Computed values

KSr2IrH8 (P-3m1) by r²SCAN shifted to the HSE06 gap → photon energy at which the direct absorption coefficient reaches 1 μm⁻¹ 3.98 eV, calculated onset energy in excess of the band gap Eg 1.10 eV, photon energy at which the direct absorption coefficient reaches 10 μm⁻¹ 4.01 eV, α at 589 nm (direct transitions only) 0.00 per μm, ideal solar cell efficiency for a 0.5 μm thick absorber with direct absorption only 0.0 %
Rb2TcBr5F (I4mm) by r²SCAN+rVV10 shifted to the HSE06 gap → photon energy at which the direct absorption coefficient reaches 1 μm⁻¹ 3.16 eV, calculated onset energy in excess of the band gap Eg 0.30 eV, photon energy at which the direct absorption coefficient reaches 10 μm⁻¹ 3.24 eV, α at 589 nm (direct transitions only) 0.00 per μm, ideal solar cell efficiency for a 0.5 μm thick absorber with direct absorption only 3.0 %
La2TeF4 (R-3m) by r²SCAN shifted to the HSE06 gap → photon energy at which the direct absorption coefficient reaches 1 μm⁻¹ 3.22 eV, calculated onset energy in excess of the band gap Eg 0.00 eV, photon energy at which the direct absorption coefficient reaches 10 μm⁻¹ 3.50 eV, α at 589 nm (direct transitions only) 0.00 per μm, ideal solar cell efficiency for a 0.5 μm thick absorber with direct absorption only 2.7 %
lanthanum technetium oxide (LaTc3O12) (R3c) by r²SCAN shifted to the HSE06 gap → photon energy at which the direct absorption coefficient reaches 1 μm⁻¹ 4.89 eV, calculated onset energy in excess of the band gap Eg 0.00 eV, photon energy at which the direct absorption coefficient reaches 10 μm⁻¹ 4.94 eV, α at 589 nm (direct transitions only) 0.00 per μm, ideal solar cell efficiency for a 0.5 μm thick absorber with direct absorption only 0.0 %
NH4PO2N2H4 (P21/c) by r²SCAN+rVV10 shifted to the HSE06 gap → photon energy at which the direct absorption coefficient reaches 1 μm⁻¹ 7.20 eV, calculated onset energy in excess of the band gap Eg 0.85 eV, photon energy at which the direct absorption coefficient reaches 10 μm⁻¹ 8.17 eV, α at 589 nm (direct transitions only) 0.00 per μm, ideal solar cell efficiency for a 0.5 μm thick absorber with direct absorption only 0.0 %
BaAgBr3 (C2/m) by r²SCAN+rVV10 shifted to the HSE06 gap → photon energy at which the direct absorption coefficient reaches 1 μm⁻¹ 4.31 eV, calculated onset energy in excess of the band gap Eg 0.24 eV, photon energy at which the direct absorption coefficient reaches 10 μm⁻¹ 5.25 eV, α at 589 nm (direct transitions only) 0.00 per μm, ideal solar cell efficiency for a 0.5 μm thick absorber with direct absorption only 0.0 %
rubidium iron fluoride (RbFeF4) (Pmmn) by r²SCAN+U shifted to the HSE06 gap → photon energy at which the direct absorption coefficient reaches 1 μm⁻¹ 4.87 eV, calculated onset energy in excess of the band gap Eg 0.00 eV, photon energy at which the direct absorption coefficient reaches 10 μm⁻¹ 5.76 eV, α at 589 nm (direct transitions only) 0.00 per μm, ideal solar cell efficiency for a 0.5 μm thick absorber with direct absorption only 0.0 %
Li2AgBr2Cl (Cmc2_1) by r²SCAN+rVV10 shifted to the HSE06 gap → photon energy at which the direct absorption coefficient reaches 1 μm⁻¹ 4.64 eV, calculated onset energy in excess of the band gap Eg 0.04 eV, photon energy at which the direct absorption coefficient reaches 10 μm⁻¹ 5.67 eV, α at 589 nm (direct transitions only) 0.00 per μm, ideal solar cell efficiency for a 0.5 μm thick absorber with direct absorption only 0.0 %
rubidium copper palladium fluoride (Rb2CuPdF6) (I4/mmm) by r²SCAN shifted to the HSE06 gap → photon energy at which the direct absorption coefficient reaches 1 μm⁻¹ 3.48 eV, calculated onset energy in excess of the band gap Eg 0.26 eV, photon energy at which the direct absorption coefficient reaches 10 μm⁻¹ 3.58 eV, α at 589 nm (direct transitions only) 0.00 per μm, ideal solar cell efficiency for a 0.5 μm thick absorber with direct absorption only 1.2 %
samarium scandium oxide (SmScO3) (Pnma) by r²SCAN shifted to the HSE06 gap (remark: 4f levels left out) → photon energy at which the direct absorption coefficient reaches 1 μm⁻¹ 6.32 eV, calculated onset energy in excess of the band gap Eg 0.09 eV, photon energy at which the direct absorption coefficient reaches 10 μm⁻¹ 6.62 eV, α at 589 nm (direct transitions only) 0.00 per μm, ideal solar cell efficiency for a 0.5 μm thick absorber with direct absorption only 0.0 %
BaGa2Br6 (R3) by r²SCAN+rVV10 shifted to the HSE06 gap → photon energy at which the direct absorption coefficient reaches 1 μm⁻¹ 4.22 eV, calculated onset energy in excess of the band gap Eg 0.01 eV, photon energy at which the direct absorption coefficient reaches 10 μm⁻¹ 4.44 eV, α at 589 nm (direct transitions only) 0.00 per μm, ideal solar cell efficiency for a 0.5 μm thick absorber with direct absorption only 0.0 %
RbSmGeS4 (P21/m) by r²SCAN+rVV10 shifted to the HSE06 gap (remark: 4f levels left out) → photon energy at which the direct absorption coefficient reaches 1 μm⁻¹ 3.66 eV, calculated onset energy in excess of the band gap Eg 0.54 eV, photon energy at which the direct absorption coefficient reaches 10 μm⁻¹ 4.22 eV, α at 589 nm (direct transitions only) 0.00 per μm, ideal solar cell efficiency for a 0.5 μm thick absorber with direct absorption only 0.8 %
strontium tungsten oxide (SrWO4) (P4/nbm) by r²SCAN shifted to the HSE06 gap → photon energy at which the direct absorption coefficient reaches 1 μm⁻¹ 5.78 eV, calculated onset energy in excess of the band gap Eg 0.42 eV, photon energy at which the direct absorption coefficient reaches 10 μm⁻¹ 6.12 eV, α at 589 nm (direct transitions only) 0.00 per μm, ideal solar cell efficiency for a 0.5 μm thick absorber with direct absorption only 0.0 %
C4H14Cl4HgN2 (P2_1/c) by r²SCAN+rVV10 shifted to the HSE06 gap → photon energy at which the direct absorption coefficient reaches 1 μm⁻¹ 4.34 eV, calculated onset energy in excess of the band gap Eg 0.96 eV, photon energy at which the direct absorption coefficient reaches 10 μm⁻¹ 4.41 eV, α at 589 nm (direct transitions only) 0.00 per μm, ideal solar cell efficiency for a 0.5 μm thick absorber with direct absorption only 0.0 %
Cs3H2Br (P-3m1) by r²SCAN+rVV10 shifted to the HSE06 gap → photon energy at which the direct absorption coefficient reaches 1 μm⁻¹ 3.81 eV, calculated onset energy in excess of the band gap Eg 0.11 eV, photon energy at which the direct absorption coefficient reaches 10 μm⁻¹ 4.23 eV, α at 589 nm (direct transitions only) 0.00 per μm, ideal solar cell efficiency for a 0.5 μm thick absorber with direct absorption only 0.3 %
Rb2SiP4O13 (P-1) by r²SCAN shifted to the HSE06 gap → photon energy at which the direct absorption coefficient reaches 1 μm⁻¹ 8.12 eV, calculated onset energy in excess of the band gap Eg 0.80 eV, photon energy at which the direct absorption coefficient reaches 10 μm⁻¹ 9.31 eV, α at 589 nm (direct transitions only) 0.00 per μm, ideal solar cell efficiency for a 0.5 μm thick absorber with direct absorption only 0.0 %